Computed values

Br2 Cs2 I1 Tl1 (I4/mmm) was studied in r2SCAN+rVV10, where its energy above the convex hull equals 51 meV per atom, its cohesive energy per atom equals 2.95 eV per atom, its calculated density equals 4.63 g/cm3 and its E_form (SOC) equals -1.532 eV per atom.